A15 Nb3Ga (double counting: fixed, bands: pbesol, kelvin: 600) was studied in PBEsol+DMFT at 600 K with a fixed double counting, paramagnetic, where its gap in the paramagnetic DMFT spectral function equals 0.0 eV, its correlation-induced mass enhancement calculated with DMFT equals 1.10, its DMFT electronic specific heat coefficient per formula unit equals 18.5 mJ/(mol K²), its largest long-time local moment (z component, paramagnetic DMFT) equals 0.20 μ_B and its largest single-axis instantaneous local moment from dynamical mean-field theory equals 1.73 μ_B. In the lab, Nb3Ga (A15, Pm-3n) shows a band gap of 0 eV (a metal, no gap) and a Sommerfeld coefficient of 46 mJ/(mol K²).
Y2FeAl4Ge2 in I4/mmm was studied in r2SCAN, where its formation energy relative to the convex hull equals 0.0 meV/atom, its cohesive energy of the solid equals 4.48 eV atom⁻¹, its density of states at the Fermi level equals 0.36 per eV per atom, its Sommerfeld parameter γ from the bare DOS at EF equals 7.74 mJ/(mol K²) and its theoretical density equals 4.84 g/cc.
Within r2SCAN, the Ca-Pt-Ga-Sn compound Ca2Pt3Ga4Sn in P-4m2 is found to have a formation energy relative to the convex hull of 56 meV/atom, a cohesive energy of the solid of 4.38 eV atom⁻¹, a density of states at the Fermi level of 0.42 per eV per atom, a Sommerfeld parameter γ from the bare DOS at EF of 9.9 mJ/(mol K²), a theoretical density of 9.00 g/cc and a formation energy per atom including spin-orbit coupling of -0.779 eV atom⁻¹.
Within r2SCAN, the Mn-Fe-Zn compound MnFe14Zn in Cmmm is found to have a formation energy relative to the convex hull of 55 meV/atom, a cohesive energy of the solid of 4.34 eV atom⁻¹, a density of states at the Fermi level of 0.72 per eV per atom, a Sommerfeld parameter γ from the bare DOS at EF of 27.4 mJ/(mol K²) and a theoretical density of 7.80 g/cc.
scandium indium telluride (ScInTe2) in R-3m was studied in PBEsol, where its entropy S at T = 298.15 K equals 181.76 J/(mol K).
the V-Cr-Co compound V4CrCo3 in P4/mmm (+2% biaxial strain in the (001) plane) was studied in PBEsol+DMFT, where its Sommerfeld parameter γ equals 67.184 mJ/(mol K²).
Within PET-MAD, harmonic, at constant volume, on a structure that the potential relaxed and DFT didn't, AlMo3O6 in R-3 is found to have a harmonic phonon heat capacity at 298 K calculated with a machine-learned potential of 183 J/(mol K).
Within r2SCAN+rVV10, calcium phosphide (Ca2P) in I4/mmm is found to have a formation energy relative to the convex hull of 71 meV/atom, a cohesive energy of the solid of 3.72 eV atom⁻¹, a density of states at the Fermi level of 0.25 per eV per atom, a Sommerfeld parameter γ from the bare DOS at EF of 1.77 mJ/(mol K²) and a theoretical density of 2.43 g/cc.